Simulation summary

We ran r2SCAN+rVV10 on C₁₄H₁₁IN₂S (P-1, no. 2) and found that its electron effective mass is 3.10 electron masses.

We ran r2SCAN+rVV10 on Ba(AsF6)2 (P-1) and found that its electron effective mass is 0.92 electron masses.

We ran GGA-PBEsol on ordered Pb₂CdSe₁.₅Te₁.₅ (Cm, no. 8) (remark: doubtful) and found that its electron effective mass is 0.19 electron masses.

We ran GGA-PBEsol on ordered Cu₂Zn₀.₅Cd₀.₅SiS₂Se₂ (P1, no. 1) (remark: doubtful: it relaxed to a cell whose proportions differ from the given one's by over 8%) and found that its electron effective mass is 0.13 electron masses.

We ran r2SCAN+D3(BJ) on ordered Hf₀.₇₅Zr₀.₂₅S₂ (R-3m, no. 166) (ε_[1-100] = +1.2%, uniaxial) and found that its electron effective mass is 0.48 electron masses.

We ran r²SCAN on ordered K₁.₅Na₀.₅HfO₃ (C2/m, no. 12) and found that its electron effective mass is 0.94 electron masses.

We ran PBEsol+U on CuCs₄KO₂Se (P4/mmm, no. 123) and found that its electron effective mass is 0.43 electron masses.

We ran BLYP on Pb3CdSeTe3 (Amm2) (remark: doubtful: it relaxed to a cell whose proportions differ from the given one's by over 8%) and found that its electron effective mass is 0.24 electron masses.